ErBi2O4Br [P4/mmm] by r²SCAN+SOC → Seebeck tensor component S_aa at 900 K without doping -649 μV K⁻¹, undoped thermopower at 900 K with ∇T along c -181 μV K⁻¹
TlInS2 [R-3m] by HSE06+SOC → thermopower S (undoped, T = 600 K) -147 μV K⁻¹, thermopower S (undoped, T = 900 K) -120 μV K⁻¹
Ta2PdS6 [C2/m] by HSE06+SOC → thermopower S at 300 K (undoped, direction of third-highest electrical conductivity) 297 μV K⁻¹, thermopower S at 600 K (undoped, direction of third-highest electrical conductivity) 37 μV K⁻¹, thermopower S at 900 K (undoped, direction of third-highest electrical conductivity) -79 μV K⁻¹
Bi2MgTe4 [R-3m] by HSE06+SOC → thermopower S (undoped, T = 300 K) -136 μV K⁻¹, thermopower S (undoped, T = 600 K) -107 μV K⁻¹, thermopower S (undoped, T = 900 K) -85 μV K⁻¹
Sr8CaP6 [R-3] by r²SCAN+SOC (remark: The undoped crystal's own electrons and holes change the coefficient by 10 μV/K or more up to 10¹⁸ per cm³ at 900 K, and the second set's often at heavier doping and lower temperature too. Those values hang on the gap, and on giving electrons and holes the same relaxation time. r2SCAN usually makes a gap too narrow. HSE06 gives these bands a gap of 1.23 eV) → Seebeck tensor component S_aa at 600 K without doping -516 μV K⁻¹, Seebeck tensor component S_aa at 900 K without doping -383 μV K⁻¹, undoped thermopower at 600 K with ∇T along c 284 μV K⁻¹, undoped thermopower at 900 K with ∇T along c 169 μV K⁻¹
Cu2MoO4 [Fd-3m] by HSE06+SOC → thermopower S (undoped, T = 900 K) -523 μV K⁻¹
WMo2Te2Se4 [P3m1] by r²SCAN+SOC (remark: The undoped crystal's own electrons and holes change the coefficient by 10 μV/K or more up to 10¹⁹ per cm³ at 600 K and up to 10²⁰ at 900 K, and the second set's often at heavier doping and lower temperature too. Those values, of which some even have their sign reversed, hang on the gap, and on giving electrons and holes the same relaxation time. r2SCAN usually makes a gap too narrow. HSE06 gives these bands a gap of 0.69 eV) → thermopower S (undoped, T = 300 K) -244 μV K⁻¹, thermopower S (undoped, T = 600 K) -162 μV K⁻¹, thermopower S (undoped, T = 900 K) -143 μV K⁻¹
InSbO4 [P2_1/c] by r²SCAN+SOC → thermopower S (undoped, T = 900 K) -790 μV K⁻¹